Simulation summary

1. PdSbAs in P2_13, no. 198: r²SCAN+rVV10, harmonic, at constant volume r2SCAN harmonic phonon heat capacity at 298 K 70.8 J/(mol K)
2. amorphous CaO-Al2O3-SiO2 (molar ratio 43.1:19.8:37.1): r²SCAN+rVV10 (remark: a learned potential made the glass) phonon entropy at 300 K 1.97 k_B per atom, ZPVE 86.0 meV atom⁻¹
3. Mg2Pd8Al in C2/m, no. 12: r2SCAN formation energy relative to the convex hull 37 meV atom⁻¹, cohesive energy per atom 4.16 eV atom⁻¹, Fermi-level density of states 0.30 per eV per atom, bare Sommerfeld coefficient 7.8 mJ/(mol K²), density ρ 9.31 g/cm^3
4. Ca3AgGa in Cmcm, no. 63: r2SCAN formation energy relative to the convex hull 44 meV atom⁻¹, cohesive energy per atom 2.71 eV atom⁻¹, Fermi-level density of states 0.65 per eV per atom, bare Sommerfeld coefficient 7.65 mJ/(mol K²), density ρ 3.51 g/cm^3
5. Co2Zn2Ga in P4/mbm, no. 127: r2SCAN formation energy relative to the convex hull 112 meV atom⁻¹, cohesive energy per atom 3.05 eV atom⁻¹, Fermi-level density of states 0.03 per eV per atom, bare Sommerfeld coefficient 0.30 mJ/(mol K²), density ρ 7.97 g/cm^3
6. La8Ag2In in C2/m, no. 12: r2SCAN formation energy relative to the convex hull 33 meV atom⁻¹, cohesive energy per atom 3.81 eV atom⁻¹, Fermi-level density of states 1.10 per eV per atom, bare Sommerfeld coefficient 28.5 mJ/(mol K²), density ρ 6.65 g/cm^3
7. La2BiInO7 in Imma: r2SCAN vibrational entropy at 50 K 20 J/(mol K), vibrational entropy at 100 K 69 J/(mol K), vibrational entropy at 200 K 173 J/(mol K), vibrational entropy at 298 K 256 J/(mol K), vibrational entropy at 600 K 428 J/(mol K), vibrational entropy at 1000 K 563 J/(mol K)
8. GdTiO3 in Pnma, no. 62, (001) surface plane, 10.7 Å thick film: PBEsol+DMFT Sommerfeld coefficient γ 16.880 mJ/(mol K²)